Simulation summary

When Y2SnC (R-3m) is calculated with LDA (VWN), the mean density of states in a window of roughly ±0.2 eV centred on E$_F$ is 0.356 states/eV per atom and the mean magnitude of the group velocity on the Fermi surface is 5.319 10⁵ m/s.
We ran r2SCAN+rVV10 with HSE06 band edges on the Ag(001)–BaF$_2$(111) (fluorite structure) interface and found that its Schottky barrier Φ$_n$ is 3.37 eV.